Computed values

RbCeS2 (R-3m) / r2SCAN+rVV10 / elastic shear modulus 25.0 GPa / E-modulus 62.8 GPa / Poisson's ratio 0.26 / density 4.06 g/cm^3 / B 42.6 GPa / universal anisotropy index A^U 0.61
Y8Sn3Te4S (R-3m) / r2SCAN+rVV10 / per-atom electron population of the occupied Y(4d) states 2.0 / mean energy of the filled yttrium 4d states measured from the Fermi level -2.97 eV / per-atom electron population of the occupied Sn(5s) states 1.3 / mean energy of the filled tin 5s states measured from the Fermi level -7.56 eV / per-atom electron population of the occupied Sn(5p) states 3.2 / mean energy of the filled tin 5p states measured from the Fermi level -1.88 eV
K2InP2S7 (C2/m) / r2SCAN+rVV10 / highest lattice vibrational frequency 637 1/cm / highest LO phonon frequency at Γ 636 1/cm
cubic ZnTe(111)B on a trigonal Mg4Nb2O9(0001) substrate / r2SCAN+rVV10 with HSE06 band edges / Ev(ZnTe) - Ev(Mg4Nb2O9) 2.70 eV / Ec(ZnTe) - Ec(Mg4Nb2O9) -0.51 eV
film of monoclinic Sr2B2O5(001) on cubic CdF2(110) / r2SCAN+rVV10 / work per unit area to separate the interface into two free surfaces 1.75 J/m2 / shortest interatomic distance across the interface 2.18 Å / potential step due to the interface dipole -0.665 eV
Sr2CuIn7 (P-4m2) / DFT-r2SCAN / Sr 4d projected DOS at the Fermi level (states/eV per Sr atom) 0.25 / Cu 3d projected DOS at the Fermi level (states/eV per Cu atom) 0.080 / In 5s projected DOS at the Fermi level (states/eV per In atom) 0.040 / In 5p projected DOS at the Fermi level (states/eV per In atom) 0.22
PrIrPt (Imma), under uniaxial strain of -1% in the [100] direction / DFT-PBEsol / magnetization M 0.68 μB per atom
Ca2MgZnBi4 (I-4m2), neutral zinc vacancy, Zn-rich limit / r2SCAN+rVV10 / defect formation energy 0.47 eV